First-principles data

tetragonal Al$_2$TiV (P4/mmm, No. 123) by r²SCAN => formation energy per atom -0.37 eV per atom
tetragonal Ag$_8$Al$_4$Sr (I4/mmm, No. 139) by r²SCAN => formation energy per atom -0.18 eV per atom
monoclinic Cl$_2$H$_6$N$_2$Ni (C2/m, No. 12) by r2SCAN+U+rVV10 => formation energy per atom -0.66 eV per atom
cubic Fe$_3$O$_4$ by r²SCAN => formation energy per atom -1.64 eV per atom [experiment: formation enthalpy -1120.9 kJ/mol (magnetite, 298 K)]
tetragonal O$_2$Sb$_2$Se (I4/mmm, No. 139) by DFT-LDA => formation energy per atom -1.09 eV per atom
rhombohedral InPd$_3$Sr$_2$ (R$\bar{3}$m, No. 166) by MS-B86bl => formation energy per atom -0.61 eV per atom
trigonal CdPb$_2$S$_2$Se (P$\bar{3}$m1, No. 164) by PET-OMAD-S (machine-learned potential) => formation energy per atom -0.53 eV per atom
In2Ge3Sb2 (Pm) by r2SCAN+rVV10 => formation energy per atom -0.06 eV per atom
Zr3B2 (P4/mbm) by PET-OMat-S (machine-learned potential) => formation energy per atom -0.44 eV per atom
monoclinic F$_5$O$_2$Sb$_3$ (P2/c, No. 13) by r2SCAN+rVV10 => formation energy per atom -2.18 eV per atom
orthorhombic AsCuPdS$_2$ (Cmc2$_1$, No. 36) by r²SCAN => formation energy per atom -0.37 eV per atom
rhombohedral Cr$_2$Mo$_6$Ti$_3$Zr (R3m, No. 160) by GGA-PBEsol => formation energy per atom -0.02 eV per atom
orthorhombic ErRuSi (Pnma, No. 62) by r²SCAN => formation energy per atom -0.92 eV per atom
tetragonal HfMg$_2$Y$_3$ (P4/mmm, No. 123) by r²SCAN => formation energy per atom -0.01 eV per atom
tetragonal ordered Sn$_{0.375}$Ge$_{0.625}$ (I$\bar{4}$2m, No. 121) by GGA-PBEsol => formation energy per atom 0.13 eV per atom
orthorhombic FeGeIrMn (Pmn2$_1$, No. 31) by r²SCAN => formation energy per atom -0.19 eV per atom